Computed values

[r2SCAN meta-GGA] As₄Nb₃Ni₄ (space group Pm): energy above the convex hull = 0.0 meV per atom, cohesive energy of the solid = 5.04 eV per atom, D(EF) = 0.57 per eV per atom, Sommerfeld parameter γ from the bare DOS at EF = 14.7 mJ/(mol K²), ρ = 8.23 g/cm³
[r²SCAN+rVV10] S₂V (space group P6₃mc): energy above the convex hull = 30 meV per atom, cohesive energy of the solid = 4.73 eV per atom, D(EF) = 0.13 per eV per atom, Sommerfeld parameter γ from the bare DOS at EF = 0.93 mJ/(mol K²), ρ = 3.57 g/cm³
[r2SCAN meta-GGA] OZr₂ (space group Pnnm): energy above the convex hull = 24 meV per atom, cohesive energy of the solid = 6.70 eV per atom, D(EF) = 0.39 per eV per atom, Sommerfeld parameter γ from the bare DOS at EF = 2.73 mJ/(mol K²), ρ = 6.92 g/cm³
[r2SCAN meta-GGA] Ba2Ca3Al5Si5 (space group P-6m2): energy above the convex hull = 0.0 meV per atom, cohesive energy of the solid = 3.90 eV per atom, D(EF) = 0.39 per eV per atom, Sommerfeld parameter γ from the bare DOS at EF = 13.8 mJ/(mol K²), ρ = 3.05 g/cm³
[r2SCAN meta-GGA] Ba5Cr5O14 (space group P-3m1): energy above the convex hull = 0.0 meV per atom, cohesive energy of the solid = 5.52 eV per atom, D(EF) = 0.42 per eV per atom, Sommerfeld parameter γ from the bare DOS at EF = 23.8 mJ/(mol K²), ρ = 5.71 g/cm³
[r2SCAN meta-GGA] GeSrZn (space group P6̄m2): energy above the convex hull = 30 meV per atom, cohesive energy of the solid = 2.98 eV per atom, D(EF) = 0.34 per eV per atom, Sommerfeld parameter γ from the bare DOS at EF = 2.37 mJ/(mol K²), ρ = 5.07 g/cm³
[r2SCAN meta-GGA] AuNiPd₁₄ (space group Amm2): energy above the convex hull = 29 meV per atom, cohesive energy of the solid = 4.08 eV per atom, D(EF) = 1.08 per eV per atom, Sommerfeld parameter γ from the bare DOS at EF = 40.8 mJ/(mol K²), ρ = 12.11 g/cm³, SOC-corrected formation energy = 0.007 eV per atom
[r²SCAN+rVV10] Ba₇InO₂Sb₂ (space group I4/mmm): energy above the convex hull = 15 meV per atom, cohesive energy of the solid = 4.10 eV per atom, D(EF) = 0.12 per eV per atom, Sommerfeld parameter γ from the bare DOS at EF = 3.4 mJ/(mol K²), ρ = 5.38 g/cm³, SOC-corrected formation energy = -1.644 eV per atom